Calculated properties

half-Heusler ScPtSb; GGA-PBEsol; volume of the unit cell (Z = 4) 250.9 Å³
YAuGe (P63mc); GGA-PBEsol; unit cell volume (6 atoms) 121.7 Å³
MgFeCrO4 (P4122); r2SCAN+U; volume of the conventional unit cell (28 atoms) 296.8 Å³
Hg4Zn3Se2Te5 (R3m); LDA; unit cell volume (hexagonal axes, Z = 3) 1235 Å³; volume per atom 29.40 Å³
Hf3TiNi4Ge4 (P-43m); r²SCAN; volume of the conventional unit cell 192.4 Å³; number of formula units Z 1
Co4Al3Si (R3); r²SCAN; unit-cell volume (hexagonal axes) 274.2 Å³; number of atoms in the cell 24; volume per atom 11.43 Å³
GaAlNSb (P3m1); GGA-PBEsol; volume of the conventional unit cell (4 atoms) 73.34 Å³
Au2ZnGeTe2Se2 (P1); PET-MAD-S 1.6 (machine-learned potential); volume of the unit cell (Z = 1) 219.9 Å³
ordered Hf0.25Zr0.75S2 (C222); MACE-MPA-0 (machine-learned potential); cell volume (24 atoms) 572.5 Å³
ordered Mg0.5Cd0.5SiAs2 (I-4); r2SCANh; cell volume (16 atoms) 375.5 Å³
Ba2SrGa2AsP3 (Cm); GGA-PBEsol; conventional cell volume (Z = 2) 461.5 Å³; volume per atom 25.64 Å³
α-mercury(I) molybdate (C2/c); PET-OMat-S+D3(BJ) (machine-learned potential); volume of the conventional unit cell (Z = 4) 465.8 Å³